{"formula": "tetragonal CrV₂ScN", "sg": "#123", "xc": "PBEsol", "electronic DOS in a window of about ±0.4 eV centered on the Fermi energy [states/eV per atom]": 1.042, "ω_max(Γ) of the simulation cell [cm⁻¹]": 668.0}
{"formula": "1T-HfS2", "sg": "P-3m1", "case": "Dy on Hf's site, in the growth that favours it most", "xc": "r2SCAN+rVV10 with HSE06 band edges", "formation energy for EF in the middle of the band gap [eV]": 0.79}
{"formula": "Li2PtIn", "sg": "F-43m", "xc": "r2SCAN", "energy below which phonons contribute half of the electrical resistivity at 77 K [meV]": 6.2}
{"formula": "non-crystalline (TiO₂)₀.₆(ZrO₂)₀.₄", "xc": "r2SCAN+rVV10", "remark": "a learned potential made the glass", "harmonic heat capacity at 100 K [kJ/(kg K)]": 0.203, "harmonic heat capacity at 150 K [kJ/(kg K)]": 0.332, "harmonic heat capacity at 200 K [kJ/(kg K)]": 0.434, "harmonic heat capacity at 250 K [kJ/(kg K)]": 0.511, "harmonic heat capacity at room temperature [kJ/(kg K)]": 0.567, "harmonic heat capacity at 400 K [kJ/(kg K)]": 0.639}
{"formula": "monoclinic ZnMnP₂O₇", "sg": "#14", "case": "T/K = 300", "xc": "r2SCAN+U", "50% quantile of the κL-weighted phonon frequency distribution for a 100 nm grain size [cm⁻¹]": 69, "90% quantile of the κL-weighted phonon frequency distribution for a 100 nm grain size [cm⁻¹]": 205}
{"formula": "orthorhombic NiZr₂O₅", "sg": "#63", "xc": "r2SCAN+U", "cell volume per atom [Å^3/atom]": 13.4}
{"formula": "orthorhombic Sr₂GaGe", "sg": "#38", "xc": "r2SCAN", "bare intraband plasma frequency ħω_p [eV]": 2.19, "minimum principal-axis bare plasma energy ħω_p,min [eV]": 0.89, "first (lowest) plasmon energy [eV]": 11.72, "interband absorption edge [eV]": 0.44, "solar absorptance of an opaque sample [%]": 57, "visible light transmission (VLT) through a 10 nm film [%]": 29}
{"formula": "monoclinic Ba₂CuCr₂F₁₄", "sg": "#15", "xc": "r2SCAN+U", "F 2p orbital occupancy per atom": 5.6, "normalized first moment of the occupied F 2p projected density of states about the VBM [eV]": -2.93}
{"formula": "BaLa2O4", "sg": "Fd-3m", "case": "holes", "xc": "r2SCAN + SOC", "maximum S²σ/τ at room temperature [×10¹⁰ W/(m K² s)]": 22, "maximum S²σ/τ at 600 K [×10¹⁰ W/(m K² s)]": 25, "maximum S²σ/τ at 900 K [×10¹⁰ W/(m K² s)]": 23}
{"formula": "monoclinic K₂Ca₂US₆", "sg": "#12", "xc": "r2SCAN+rVV10", "valence-band separation Ev1 − Ev2 [eV]": 0.21}
{"formula": "tetragonal barium hydride iodide", "sg": "#129", "xc": "r2SCAN+rVV10", "avg. Bader vol. (Ba) [Å^3]": 27.1, "avg. Bader vol. (H) [Å^3]": 12.4, "avg. Bader vol. (I) [Å^3]": 45.9}
{"formula": "InCr5Se8", "sg": "Cm", "xc": "r2SCAN + SOC", "anisotropy constant K [MJ/m³]": 0.064, "anisotropy energy E_ani [meV per magnetic atom]": 0.024, "magnetization due to electron spin [T]": 0.57}
{"formula": "SrTb2O4", "sg": "Pnma", "xc": "r2SCAN", "heat capacity per unit mass at constant volume and 298 K [kJ/(kg K)]": 0.314}
{"formula": "orthorhombic Ho₂HgPb₃", "sg": "#65", "xc": "r2SCAN", "ρ [g/cm^3]": 11.94, "energy relative to competing phases [meV/atom]": -8, "N(EF) [per eV per atom]": 0.46}
{"formula": "LaCu2In", "sg": "Fm-3m", "xc": "r2SCAN", "remark": "metallic, and in good metals electrons carry most of the heat", "bulk modulus divided by modulus of rigidity": 3.31, "longitudinal elastic wave velocity (vl) [km s⁻¹]": 3.76, "shear wave velocity [km s⁻¹]": 1.74, "average speed of sound [km s⁻¹]": 1.96, "Debye characteristic temperature [K]": 215, "glass limit of κ_lat [W/mK]": 0.54}
{"formula": "tetragonal BeZnSi₂P₄ (001) surface", "sg": "#82", "case": "half a layer of ZnSi termination above 2 P, from the bulk band edges", "xc": "r2SCAN", "E_vac − E_CBM [eV]": 3.38}